DFT results

Task: estimate the a learned potential (on structures that it relaxed and DFT didn't) result for Si39C41 [P-4, #81] (ion: Cu, by: interstitial, directions: 1).
Answer: migration barrier for interstitial Cu along the easiest path, by a learned potential 0.85 eV